First-principles data

C15H15BF4N2 (P21) | r2SCAN + SOC | valence-band spin splitting: 0.00 meV | conduction-band spin splitting Δ_c: 0.00 meV
Ga2SrO4 (P21) | r2SCAN + SOC | valence-band spin splitting: 0.00 meV | conduction-band spin splitting Δ_c: 0.00 meV
C24H31BN9Tl (R3m) | r2SCAN + SOC | valence-band spin splitting: 0.00 meV | conduction-band spin splitting Δ_c: 0.00 meV
Ti11Ba2O24 (P1) | r2SCAN + SOC | valence-band spin splitting: 1 meV | conduction-band spin splitting Δ_c: 0.00 meV
AgBa2O2F (R-3m) | r2SCAN + SOC | valence-band spin splitting: 0.00 meV | valence-band spin-splitting constant: 0.00 eV Å | conduction-band spin splitting Δ_c: 0.00 meV | spin-splitting strength α in the conduction band: 0.00 eV Å
Sr3MgPdO6 (R-3c) | r2SCAN + SOC | valence-band spin splitting: 0.00 meV | valence-band spin-splitting constant: 0.00 eV Å | conduction-band spin splitting Δ_c: 0.00 meV | spin-splitting strength α in the conduction band: 0.00 eV Å
KMgH9C2O10 (P-1) | r2SCAN + SOC | valence-band spin splitting: 0.00 meV | valence-band spin-splitting constant: 0.00 eV Å | conduction-band spin splitting Δ_c: 0.00 meV | spin-splitting strength α in the conduction band: 0.00 eV Å
Sn2Al2Ca2O9 (Pbcn) | r2SCAN + SOC | valence-band spin splitting: 0.00 meV | valence-band spin-splitting constant: 0.00 eV Å | conduction-band spin splitting Δ_c: 0.00 meV | spin-splitting strength α in the conduction band: 0.00 eV Å
SrCaO4 (C2) | r2SCAN + SOC | valence-band spin splitting: 0.00 meV | conduction-band spin splitting Δ_c: 1 meV
Si2H6Se (P43212) | r2SCAN + SOC | valence-band spin splitting: 0.00 meV | valence-band spin-splitting constant: 0.06 eV Å | conduction-band spin splitting Δ_c: 0.00 meV
ZrTl2Br2Cl4 (C2/m) | r2SCAN + SOC | valence-band spin splitting: 0.00 meV | valence-band spin-splitting constant: 0.00 eV Å | conduction-band spin splitting Δ_c: 0.00 meV | spin-splitting strength α in the conduction band: 0.00 eV Å
SrMg2P2O8 (P-3) | r2SCAN + SOC | valence-band spin splitting: 0.00 meV | valence-band spin-splitting constant: 0.00 eV Å | conduction-band spin splitting Δ_c: 0.00 meV | spin-splitting strength α in the conduction band: 0.00 eV Å
Rb2Sc4O7 (P-31m) | r2SCAN + SOC | valence-band spin splitting: 0.00 meV | valence-band spin-splitting constant: 0.00 eV Å | conduction-band spin splitting Δ_c: 0.00 meV | spin-splitting strength α in the conduction band: 0.00 eV Å
MgSrCl4 (I41/a) | r2SCAN + SOC | valence-band spin splitting: 0.00 meV | valence-band spin-splitting constant: 0.00 eV Å | conduction-band spin splitting Δ_c: 0.00 meV | spin-splitting strength α in the conduction band: 0.00 eV Å
C30H28Cl2N4O2Pt (P-1) | r2SCAN + SOC | valence-band spin splitting: 0.00 meV | valence-band spin-splitting constant: 0.00 eV Å | conduction-band spin splitting Δ_c: 0.00 meV | spin-splitting strength α in the conduction band: 0.00 eV Å
C11H10Br2N4 (C2/c) | r2SCAN + SOC | valence-band spin splitting: 0.00 meV | valence-band spin-splitting constant: 0.00 eV Å | conduction-band spin splitting Δ_c: 0.00 meV | spin-splitting strength α in the conduction band: 0.00 eV Å
InBaCl3 (P21/m) | r2SCAN + SOC | valence-band spin splitting: 0.00 meV | valence-band spin-splitting constant: 0.00 eV Å | conduction-band spin splitting Δ_c: 0.00 meV | spin-splitting strength α in the conduction band: 0.00 eV Å
InY2Rb3O6 (C2/m) | r2SCAN + SOC | valence-band spin splitting: 0.00 meV | valence-band spin-splitting constant: 0.00 eV Å | conduction-band spin splitting Δ_c: 0.00 meV | spin-splitting strength α in the conduction band: 0.00 eV Å
Na2Cs3I3Cl2 (I4/mmm) | r2SCAN + SOC | valence-band spin splitting: 0.00 meV | valence-band spin-splitting constant: 0.00 eV Å | conduction-band spin splitting Δ_c: 0.00 meV | spin-splitting strength α in the conduction band: 0.00 eV Å
C32H26N2O2S4 (P-1) | r2SCAN + SOC | valence-band spin splitting: 0.00 meV | valence-band spin-splitting constant: 0.00 eV Å | conduction-band spin splitting Δ_c: 0.00 meV | spin-splitting strength α in the conduction band: 0.00 eV Å
TlZnSO4Cl (P21/c) | r2SCAN + SOC | valence-band spin splitting: 0.00 meV | valence-band spin-splitting constant: 0.00 eV Å | conduction-band spin splitting Δ_c: 0.00 meV | spin-splitting strength α in the conduction band: 0.00 eV Å
GaKH4 (Pnma) | r2SCAN + SOC | valence-band spin splitting: 0.00 meV | valence-band spin-splitting constant: 0.00 eV Å | conduction-band spin splitting Δ_c: 0.00 meV | spin-splitting strength α in the conduction band: 0.00 eV Å
NaH4PO8S (P21) | r2SCAN + SOC | valence-band spin splitting: 0.00 meV | conduction-band spin splitting Δ_c: 0.00 meV
C4H10N8O6 (P-1) | r2SCAN + SOC | valence-band spin splitting: 0.00 meV | valence-band spin-splitting constant: 0.00 eV Å | conduction-band spin splitting Δ_c: 0.00 meV | spin-splitting strength α in the conduction band: 0.00 eV Å